Computed values

Q: What does Boltzmann equation in PET-MAD, on a structure that the potential relaxed and DFT didn't give for HgZnSi2As4 [I-4, #82] (temperature: 300, grain: 50)?
A: The κl,avg (grain size 50 nm, 300 K, MLIP-BTE) is 2.59 W/(m K).